First-principles data

| compound | theory | remark | result |
|---|---|---|---|
| film of orthorhombic FeB(210) on hexagonal NbAu2(11-20) | r2SCAN+rVV10 | - | interfacial work of separation 3.64 J m⁻²; closest atomic contact across the interface 2.12 angstrom; Φ(FeB) − Φ(NbAu2) -0.04 eV |
| film of orthorhombic Pd2B(101) on orthorhombic TiP2S6(100) | r2SCAN+rVV10 | this method failed a lab check: work of separation | interfacial work of separation 0.80 J m⁻² |
| I4/mmm La2BiO2(101) on Fm-3m Cu(100) | r2SCAN+rVV10 | - | interfacial work of separation 1.68 J m⁻²; closest atomic contact across the interface 2.57 angstrom; Φ(La2BiO2) − Φ(Cu) -1.30 eV |
| Mo(110) on Ni2B(101) (CuAl2 structure) | r2SCAN+rVV10 | this method failed its lab check | interfacial work of separation 4.88 J m⁻²; work of adhesion W_ad (at most 2γ_metal) 4.88 J m⁻²; Young's contact angle 63 ° |
| Pnma Ni2Si(001) on P63/mmc V2GaC(0001), fit 2 | r2SCAN+rVV10 | - | interfacial work of separation 4.69 J m⁻²; closest atomic contact across the interface 2.20 angstrom; Φ(Ni2Si) − Φ(V2GaC) -0.0555 eV |
| film of hexagonal BeO(10-10) on tetragonal Ba3TiS5(001) | r2SCAN+rVV10 | - | interfacial work of separation 0.652 J m⁻²; closest atomic contact across the interface 2.08 angstrom; interface dipole Δ 0.674 eV |
| TiAl(101) on InTaO4(−111) (wolframite structure) | r2SCAN+rVV10 | this method failed its lab check | interfacial work of separation 2.30 J m⁻²; work of adhesion W_ad (at most 2γ_metal) 2.30 J m⁻²; Young's contact angle 83 ° |
| Pnma MoGe2(101) on Pm-3m FeNi3(100) | r2SCAN+rVV10 | - | interfacial work of separation 3.89 J m⁻²; closest atomic contact across the interface 2.34 angstrom; Φ(MoGe2) − Φ(FeNi3) -0.14 eV |